{"compound": "AgCoF5", "space_group": "C2/c", "system": "at 300 K", "method": "r2SCAN+U", "lattice thermal conductivity (a) [W/(m K)]": 2.3, "lattice thermal conductivity (b) [W/(m K)]": 2.2, "lattice thermal conductivity (c) [W/(m K)]": 2.2}
{"compound": "hexagonal Sm₂O₃", "space_group": "P3̄m1", "system": "temp. 600 K", "method": "r2SCAN meta-GGA", "lattice thermal conductivity [W/(m K)]": 2.8, "isotopically pure lattice thermal conductivity [W/(m K)]": 2.8, "lattice thermal conductivity in 100 nm grains [W/(m K)]": 2.4, "lattice thermal diffusivity [mm²/s]": 1.0, "isochoric heat capacity [MJ/(m³ K)]": 2.68, "heat capacity weighted anharmonic linewidth percent of frequency": 6.7}